Simulation summary

* PdAuTeO₆ (C2/c): DFT (r2SCAN) rms displacement of Te along the a axis at 298 K 0.061 Å, rms vibrational amplitude of Te in the b direction at 298 K 0.060 Å, r.m.s. amplitude of thermal vibration of Te along the c-axis at T = 298 K 0.073 Å, rms displacement of O along the a axis at 298 K 0.084 Å, rms vibrational amplitude of O in the b direction at 298 K 0.084 Å, r.m.s. amplitude of thermal vibration of O along the c-axis at T = 298 K 0.093 Å
* CrSn3(PO4)6 (R3), 119Sn Mössbauer spectrum: DFT (r2SCAN) ⟨δ⟩ relative to CaSnO₃ or SnO₂ -0.34 mm/s
* Pt₁₆BiSb (C2/m): DFT (r2SCAN) bulk elastic modulus 232 GPa
* MgZrCo (Cmcm): DFT (r2SCAN) net magnetization 0.0 Bohr magnetons per atom
* Co2AlSi2 (P-3m1), -3% biaxial strain in the (0001) plane, other dimensions held: PBEsol+DMFT max. long-lived d moment (PM state) 0.032 μ_B, maximum instantaneous local moment of a d shell 1.262 μ_B, mass enhancement factor 1.158
* Y₃IrCuNiAl₃ (P6̄2c): MS-B86bl average DOS within approximately ±0.4 eV of the Fermi level 0.780 states/eV per atom
* rhombohedral antimony telluride: PET-OMat (a learned potential that was trained on PBE), at its own relaxed structure and not DFT's heat of formation -0.1 eV/atom [experiment: formation enthalpy = -56.5 kJ/mol (rhombohedral, 298 K)]
* Nb3Sn on CdS(10-10): DFT (r2SCAN) specific interface energy γ_i 0.54 J/m2
* TlCuAlF₆ (C2): r2SCAN shifted to the HSE06 gap direct optical absorption onset E_onset at 1 μm⁻¹ 4.07 eV, calculated absorption edge offset above E_g 0.07 eV, direct optical absorption onset E_onset at 10 μm⁻¹ 6.98 eV, α_dir(589 nm) 0.00 per μm, theoretical maximum power conversion efficiency of a 0.5 μm thick solar cell from direct absorption 0.0 %
* C₁₂H₇CeN₂O₇ (Cc): r2SCAN+rVV10 saturation magnetic polarisation J_s 0.040 T
* ditantalum silicide (I4/mcm), Li_{Si}, 1 of 8 replaced: AM05 average DOS within approximately ±0.4 eV of the Fermi level 0.602 states/eV per atom
* Sc₂Zn₇ (Cmcm): DFT (r2SCAN) Sc-site V_zz -1.01 ×10²¹ V/m², Sc-site field-gradient asymmetry parameter 0.15, magnitude of e²qQ/h at the Sc site 5.38 MHz, highest Sc NQR frequency 1.15 MHz
* La4Rh7Bi6 (Im-3m): DFT (r2SCAN) orbital-resolved DOS at E_F for La 5d (eV⁻¹ per La atom) 0.47, orbital-resolved DOS at E_F for La 4f (eV⁻¹ per La atom) 0.037, orbital-resolved DOS at E_F for Rh 4d (eV⁻¹ per Rh atom) 0.81, orbital-resolved DOS at E_F for Bi 6s (eV⁻¹ per Bi atom) 0.041, orbital-resolved DOS at E_F for Bi 6p (eV⁻¹ per Bi atom) 0.34
* GaSnMoO₆ (P4₂nm), 119Sn Mössbauer spectrum: DFT (r2SCAN) Sn isomer shift relative to CaSnO₃ or SnO₂ 0.20 mm/s, QS(Sn) -0.61 mm/s, Sn-site V_zz 7.11 ×10²¹ V/m², Sn-site field-gradient asymmetry parameter 0.46
* Pb₃CdS₂Se₂ (R3m): DFT (PBEsol) heat of formation -0.5 eV/atom
* Sr₅Ga₆O₁₄(111) (Cmc2₁): DFT (r2SCAN) γ_surf 1.0 J/m2
* Rb2NiCrS4 (Fddd): r2SCAN+rVV10 on-site magnetic moment m_Ni 0.31 μ_B, on-site magnetic moment m_Cr -0.38 μ_B
* Sc₆Au₅ (Immm): DFT (r2SCAN) ħω_p 3.27 eV, rms electron group velocity at E_F 3.35 ×10⁵ m/s, electrical resistivity times electron MFP 17.0 ×10⁻¹⁶ Ω m², ħω_p,min 2.73 eV, ω_p,max 4.07 eV, product of resistivity and electron mean free path along the most favourable axis 11.8 ×10⁻¹⁶ Ω m²
* Zr2Pd2Al (C2/c): DFT (r2SCAN) ħω_p (intraband, unscreened) 2.40 eV, minimum Drude plasma frequency over polarization directions 2.18 eV, lowest-energy plasmon 14.34 eV, plasmonic quality factor −ε_1/ε_2 at 633 nm 0.32, percentage of solar radiation absorbed by an opaque slab 41 %, daylight transmission at 10 nm thickness 30 %
* CaMo₂O₄ (Cm): r2SCAN+U ΔE_hull 66 meV/atom, mass density 5.51 g/cc
* PbAt₂ (P6₃mc), +2.4% strain along [112̄0], no Poisson relaxation: hybrid DFT (HSE06) calculated band gap 2.2 eV
* Fe₂ZrGe (Fm3̄m): r2SCAN + SOC orbital moment per Fe atom (M ∥ c) 0.054 μ_B
* Y8GeSi3Se4 (R-3m): DFT (r2SCAN) (ρλ)_max (worst transport axis) 87.9 ×10⁻¹⁶ Ω m²
* two-layer Nb₂CS₂ slab: r2SCAN+rVV10 perpendicular interlayer spring constant per unit area (k_⊥) 64.8 GPa/nm, interlayer shear force constant per unit area 19.0 GPa/nm, interlayer gap between outermost atomic planes 3.00 Å